First-principles data

r2SCAN+rVV10 predicts that BaSr2PbTe4 (Pmm2, no. 25) has a volume of the conventional unit cell of 304.1 Å³ and a number of formula units Z of 1.
PET-OMat-S (machine-learned potential) predicts that Ti2NbCo3 (Amm2) has a volume of the conventional unit cell of 166.6 Å³ and a number of formula units Z of 2.